Calculated properties

With PBEsol+DMFT, we obtain for WVO₄ (space group I4₁md) an electronic heat capacity coefficient γ of 9.888 mJ/(mol K²).